{"formula": "CsRbCuAs", "sg": "Pmn21", "xc": "r²SCAN", "cell volume [Å³]": 578.6, "number of formula units Z": 4, "volume per atom [Å³]": 36.16}
{"formula": "InB6P7", "sg": "Fmm2", "xc": "PBE+D3(BJ)", "cell volume (Z = 4) [Å³]": 937.1, "volume per atom [Å³]": 16.73}
{"formula": "orthorhombic-I HfO2", "sg": "Pbca", "xc": "r²SCAN", "volume of the conventional unit cell [Å³]": 261.6, "number of atoms in the cell": 24, "volume per atom [Å³]": 10.90}
{"formula": "Sr5SnSe6", "sg": "C2/m", "xc": "r²SCAN", "unit cell volume (Z = 2) [Å³]": 731.4}